HSEsol+SOC predicts that TaTiB4 in P6/mmm has a density of states within about 0.2 eV of the Fermi energy of 0.193 states/eV per atom. HLE17 gives SrRh<sub>2</sub>Ga<sub>2</sub>(100) in #129 (t<sub>film</sub> = 8.7 Å) (remark: doubtful) a density of states within about 0.2 eV of the Fermi energy of 0.372 states/eV per atom. r2SCAN+SOC gives Hf<sub>2</sub>ZnAl in #38 a density of states within about 0.2 eV of the Fermi energy of 0.642 states/eV per atom, an average band velocity magnitude at E<sub>F</sub> of 4.538 10⁵ m/s and a total-energy difference E − E_Pmmm of -59.07 meV atom⁻¹. r2SCAN+rVV10+SOC predicts that LaPdSi in #194 has a density of states within about 0.2 eV of the Fermi energy of 0.810 states/eV per atom.